Calculated properties

Ba3Si4P6 [P2_1/m]; HSE06; volume of the unit cell 628.9 Å³; number of formula units Z 2; volume per atom 24.19 Å³
Ni2CoCa2As3 [Immm]; r²SCAN; volume of the unit cell 549.8 Å³; number of formula units Z 4
MgSrCl4 [P4/mmm]; PET-OMat-S (machine-learned potential); volume of the unit cell 151.4 Å³; number of formula units Z 1; volume per atom 25.23 Å³
Al3NiPt [P3m1]; GGA-PBE; volume of the unit cell (5 atoms) 75.71 Å³; volume per atom 15.14 Å³
Zn7AuPt2 [P3m1]; r²SCAN; volume of the unit cell (Z = 1) 162.6 Å³; volume per atom 16.26 Å³
TiW2Ta3 [P3m1]; GGA-PBEsol; volume of the unit cell (Z = 1) 99.62 Å³
Zn2SSe [P-4m2]; PET-MAD-S 1.6+D3(BJ) (machine-learned potential); volume of the unit cell 83.12 Å³; number of atoms in the cell 4
Zr2Sc2Ba4O11 [P4/mmm]; r²SCAN; volume of the unit cell (19 atoms) 290.3 Å³; volume per atom 15.28 Å³
Mo2Ta5 [I4/mmm]; EAM (force field); volume of the unit cell (14 atoms) 241.5 Å³
RuCa2 [Fm-3m]; GGA-PBEsol; volume of the unit cell (Z = 4) 310.4 Å³
In3GaP2Sb2 [R3m]; GGA-PBE; volume of the unit cell (hexagonal axes) 717.5 Å³; number of atoms in the cell 24
Ti3C [P63/mmc]; r²SCAN; volume of the unit cell 114.1 Å³; number of formula units Z 2; volume per atom 14.26 Å³
AlAuTe2 [P-1]; r2SCAN+rVV10; volume of the unit cell (8 atoms) 231.4 Å³
Cu4Pr3Si4 [Immm]; r²SCAN; volume of the unit cell (22 atoms) 405.7 Å³
RuTi3 [Immm]; PET-OMAD-S (machine-learned potential); volume of the unit cell 121.4 Å³; number of formula units Z 2; volume per atom 15.17 Å³
Al3YLa2O9 [P4/mmm]; MACE-MPA-0 (machine-learned potential); volume of the unit cell (Z = 1) 162.4 Å³